Formula, Symmetry, Theory, Result
Na2RuO3, #12, r2SCAN, energy above hull 0.0 meV/atom; cohesive energy 4.36 eV/atom; density 4.86 g/cm³
Cs2TlGaCl6, #225, r2SCAN+rVV10, energy above hull 31 meV/atom; cohesive energy 3.27 eV/atom; density 4.08 g/cm³; formation energy with spin-orbit coupling -1.770 eV/atom
RbAlTe2, #140, r2SCAN+rVV10, energy above hull 0.0 meV/atom; cohesive energy 3.36 eV/atom; density 4.53 g/cm³; formation energy with spin-orbit coupling -0.955 eV/atom
InPuO4(OH)2, P-1, r2SCAN, energy above hull 90 meV/atom; cohesive energy 4.52 eV/atom; density 6.56 g/cm³; formation energy with spin-orbit coupling -1.836 eV/atom